Calculated properties

With HSE06 hybrid DFT, we obtain for Mo₃Cr₅ (No. 123) a volume of the conventional unit cell of 102.7 Å³ and a number of atoms in the cell of 8. Calculations on Rb₂OsAs₂ (No. 72) with r2SCAN meta-GGA yield a unit cell volume (Z = 4) of 638.4 Å³. Calculations on BaPbTe₂ (No. 160) with SCAN yield a volume of the conventional unit cell (hexagonal axes) of 469.4 Å³ and a number of atoms in the cell of 12. Calculations on ordered Cs₀.₂Rb₀.₂Li₀.₆Br (No. 8) with DFT-LDA yield a cell volume (20 atoms) of 545.1 Å³. With r2SCAN meta-GGA, we obtain for NiGa (No. 191) a conventional cell volume of 83.22 Å³ and a number of atoms in the cell of 6. With r2SCAN+rVV10, we obtain for HfMoS₂Te₂ (No. 156) a cell volume V (Z = 1) of 142.3 Å³ and a volume per atom of 23.72 Å³. Calculations on LaSbO₄ (No. 88) with DFT (PBEsol) yield a unit cell volume (Z = 4) of 339.5 Å³ and a volume per atom of 14.15 Å³. With r2SCAN+U, we obtain for TlCu(CO₃)(OH) (No. 176) a cell volume V of 630.7 Å³, a number of atoms in the cell of 48 and a volume per atom of 13.14 Å³. With r2SCAN+U, we obtain for K₂LiCrF₆ (No. 225) a unit cell volume of 500.8 Å³ and a number of atoms in the cell of 40. With r2SCAN meta-GGA, we obtain for TaNbBi₂O₁₀ (No. 38) a unit-cell volume of 505.7 Å³ and a number of formula units Z of 2. With r2SCAN+rVV10, we obtain for Rb₂YbMgSb₂ (No. 115) a unit cell volume of 217.7 Å³ and a number of atoms in the cell of 6. Calculations on HgAu₅Cu₂ (No. 139) with r2SCAN meta-GGA yield a conventional cell volume (Z = 2) of 264.7 Å³. Calculations on Li₂ZnSiS₄ (No. 121) with r2SCAN meta-GGA yield a cell volume (16 atoms) of 305.3 Å³. With r2SCAN meta-GGA, we obtain for La₃Pd₄Al₇ (No. 12) a unit cell volume of 555.2 Å³, a number of atoms in the cell of 28 and a volume per atom of 19.83 Å³. With MACE-MPA-0 (machine-learned potential), we obtain for Co3RuSi8 (Pm-3m) a unit cell volume of 161.4 Å³ and a number of formula units Z of 1. Calculations on LaBrI2 (P21/m) with PET-OMat-S (machine-learned potential) yield a volume of the unit cell (Z = 2) of 302.1 Å³. Calculations on FePt2Ni (Pmmm) with SevenNet-l3i5 (machine-learned potential) yield a volume of the unit cell (4 atoms) of 54.51 Å³ and a volume per atom of 13.63 Å³. Calculations on LaSc2Co (C2/m) with r2SCAN meta-GGA yield a unit cell volume of 385.1 Å³ and a number of atoms in the cell of 16. With r2SCAN meta-GGA, we obtain for La₂Mo₂C₃ (No. 14) a cell volume (Z = 4) of 458.9 Å³ and a volume per atom of 16.39 Å³. Calculations on Ni₂CuSn (No. 160) with SevenNet-0 (machine-learned potential) yield a unit cell volume (hexagonal axes) of 321.1 Å³ and a number of atoms in the cell of 24. Calculations on alpha-ThSi2-type LaSi₂ with MACE-MPA-0 (machine-learned potential) yield a unit cell volume of 256.9 Å³ and a number of formula units Z of 4. Calculations on Na₄CuMn₅O₁₀ (No. 12) with r2SCAN meta-GGA yield a cell volume of 430.0 Å³, a number of formula units Z of 2 and a volume per atom of 10.75 Å³. Calculations on zincblende MgSe with vdW-DF yield a unit-cell volume (8 atoms) of 225.5 Å³. With r2SCAN+rVV10, we obtain for PdO₂ (No. 186) a conventional cell volume of 67.44 Å³ and a number of formula units Z of 2. With r2SCAN+U, we obtain for InCrO3 (Pnma) a cell volume V of 210.4 Å³, a number of atoms in the cell of 20 and a volume per atom of 10.52 Å³. Calculations on Au₂AsSe (No. 166) with DFT (PBEsol) yield a volume of the conventional unit cell (hexagonal axes, Z = 3) of 231.9 Å³. Calculations on Nb₂VB₆ (No. 191) with r2SCAN meta-GGA yield a cell volume of 79.74 Å³ and a number of atoms in the cell of 9. With r2SCAN-L, we obtain for MoRhAg (Imm2) a unit cell volume (6 atoms) of 92.84 Å³. With r2SCAN meta-GGA, we obtain for Fe3Co4Ir (P4/mmm) a conventional cell volume (Z = 1) of 94.72 Å³ and a volume per atom of 11.84 Å³. With DFT (PBE), we obtain for cubic CaSnO₃ a cell volume (5 atoms) of 66.71 Å³. Calculations on Cu₃Ge (No. 139) with PET-MAD-S 1.6 (machine-learned potential) yield a unit cell volume (8 atoms) of 98.80 Å³. With r2SCAN+U, we obtain for ZnCrF₅ (No. 15) a unit-cell volume (Z = 4) of 336.6 Å³.